With r2SCAN, we obtain for intermetallic Rh3In4 (R-3m) an E_hull of 5 meV per atom, a cohesive energy of the solid of 4.19 eV per atom, a total density of states (TDOS) at EF of 0.47 per eV per atom, a γ_band of 7.77 mJ/(mol K²) and a ρ_calc of 9.95 g/cm3.
With r2SCAN+rVV10, we obtain for 55.5La2O3-26.4Al2O3-18.2BaO glass (mol%) (remark: a learned potential made the glass) a phonon entropy Sph (T = 300 K) of 2.86 k_B per atom and a zero-point vibrational energy of 59.5 meV per atom.
With PBEsol+DMFT, we obtain for LaRhBN(001) surface (P4/nmm) (7.5 Å film) an electronic specific heat coefficient Cel/T of 2.600 mJ/(mol K²).
Calculations on intermetallic Li2AgSn (Fm-3m) with r2SCAN yield an E_hull of 88 meV per atom, a cohesive energy of the solid of 2.61 eV per atom, a total density of states (TDOS) at EF of 0.28 per eV per atom, a γ_band of 2.64 mJ/(mol K²), a ρ_calc of 5.87 g/cm3 and a formation energy with SOC of -0.286 eV per atom.
Calculations on intermetallic WFe4Al3 (P4/mmm) with r2SCAN yield an E_hull of 91 meV per atom, a cohesive energy of the solid of 4.79 eV per atom, a total density of states (TDOS) at EF of 0.51 per eV per atom, a γ_band of 9.60 mJ/(mol K²), a ρ_calc of 7.94 g/cm3 and a formation energy with SOC of -0.114 eV per atom.
Calculations on Ni3CrSe2S2 (Cmm2) with r2SCAN yield an E_hull of 83 meV per atom, a cohesive energy of the solid of 4.04 eV per atom, a total density of states (TDOS) at EF of 0.72 per eV per atom, a γ_band of 13.52 mJ/(mol K²) and a ρ_calc of 5.07 g/cm3.
With PBEsol+DMFT, we obtain for CoIrNiPtCu6 (P1) (2 + 2 superlattice) an electronic specific heat coefficient Cel/T of 44.82 mJ/(mol K²).
Calculations on intermetallic Rh2Cd5 (Pbam) with r2SCAN yield an E_hull of 0.0 meV per atom, a cohesive energy of the solid of 2.52 eV per atom, a total density of states (TDOS) at EF of 0.40 per eV per atom, a γ_band of 6.51 mJ/(mol K²) and a ρ_calc of 9.65 g/cm3.
With r2SCAN, we obtain for intermetallic FeRh5 (Cmmm) an E_hull of 24 meV per atom, a cohesive energy of the solid of 5.37 eV per atom, a total density of states (TDOS) at EF of 1.04 per eV per atom, a γ_band of 14.76 mJ/(mol K²) and a ρ_calc of 11.66 g/cm3.
With r2SCAN, we obtain for Ti2Pd4Zn3 (C2/m) an E_hull of 21 meV per atom, a cohesive energy of the solid of 3.92 eV per atom, a total density of states (TDOS) at EF of 0.44 per eV per atom, a γ_band of 9.45 mJ/(mol K²) and a ρ_calc of 9.12 g/cm3.
With r2SCAN+rVV10, we obtain for Ag2TeSeS2 (Cc) a CV,m at 50 K of 68.4 J/(mol K), a CV,m at 100 K of 106.8 J/(mol K), a CV,m at 200 K of 134.4 J/(mol K), a CV,m at 298 K of 142.2 J/(mol K), a CV,m at 600 K of 147.6 J/(mol K) and a CV,m at 1000 K of 148.8 J/(mol K).
Calculations on iron gallium germanide (Fe6GaGe) (P-6m2) with r2SCAN yield an E_hull of 37 meV per atom, a cohesive energy of the solid of 4.40 eV per atom, a total density of states (TDOS) at EF of 0.50 per eV per atom, a γ_band of 9.44 mJ/(mol K²) and a ρ_calc of 8.13 g/cm3.
Calculations on intermetallic Ir3Co4(11-20) surface (R-3m) (3.9 Å film) with PBEsol+DMFT yield an electronic specific heat coefficient Cel/T of 130.27 mJ/(mol K²).
Calculations on Hf2TaVC4 (Cmmm) with PBEsol+DMFT yield an electronic specific heat coefficient Cel/T of 10.352 mJ/(mol K²).
Calculations on HfGa2-type TiAl2 (-0.75% biaxial strain in the (001) plane) with PBEsol+DMFT yield an electronic specific heat coefficient Cel/T of 2.469 mJ/(mol K²).
Calculations on plutonium iron carbide (PuFeC2) (P4/nmm) with r2SCAN yield an E_hull of 90 meV per atom, a cohesive energy of the solid of 5.89 eV per atom, a total density of states (TDOS) at EF of 0.46 per eV per atom, a γ_band of 4.28 mJ/(mol K²), a ρ_calc of 11.36 g/cm3 and a formation energy with SOC of -0.133 eV per atom.
With r2SCAN, we obtain for cobalt hafnium selenide (CoHf3Se6) (R-3) an E_hull of 89 meV per atom, a cohesive energy of the solid of 5.21 eV per atom, a total density of states (TDOS) at EF of 0.35 per eV per atom, a γ_band of 8.2 mJ/(mol K²), a ρ_calc of 8.03 g/cm3 and a formation energy with SOC of -1.307 eV per atom.
With PBEsol+DMFT, we obtain for molybdenum nickel silicide (MoNi3Si5) (P3m1) an electronic specific heat coefficient Cel/T of 9.756 mJ/(mol K²).
With r2SCAN, harmonic, we obtain for niobium germanide (Nb19Ge5) (Pmmm) a first phonon band gap edge ratio from r2SCAN (upper/lower, 1 when there is no gap) of 1, a phonon zero-point energy computed with the r2SCAN functional of 29.5 meV per atom and a DFT (r2SCAN) vibrational entropy at T = 298 K of 802 J/(mol K).
Calculations on intermetallic Cu48AlSn15 (Fmm2) (temperature: 300) with PET-OMAD, anharmonic (SCPH), at 300 K, on a structure that the potential relaxed and DFT didn't yield an equilibrium volume at 300 K (SCPH, MLIP) of 13.97 Å³ per atom and a SCPH vibrational entropy S_vib at 300 K (MLIP) of 2406 J/(mol K).
Calculations on barium cobalt germanide (Ba2CoGe) (R3m) with PBEsol+DMFT yield an electronic specific heat coefficient Cel/T of 14.848 mJ/(mol K²).
Calculations on potassium copper hafnium sulfide (KCuHfS3) (Cmcm) with r2SCAN yield a CV,m at 50 K of 43.8 J/(mol K), a CV,m at 100 K of 87.6 J/(mol K), a CV,m at 200 K of 126.6 J/(mol K), a CV,m at 298 K of 138.0 J/(mol K), a CV,m at 600 K of 146.4 J/(mol K) and a CV,m at 1000 K of 148.8 J/(mol K).
With r2SCAN, we obtain for intermetallic Mn3Pd12Au (P4/mmm) an E_hull of 5 meV per atom, a cohesive energy of the solid of 4.19 eV per atom, a total density of states (TDOS) at EF of 0.87 per eV per atom, a γ_band of 32.6 mJ/(mol K²), a ρ_calc of 11.31 g/cm3 and a formation energy with SOC of -0.292 eV per atom.
Calculations on Mg4GeSn (R-3m) with r2SCAN yield a S(298.15 K) of 187.44 J/(mol K).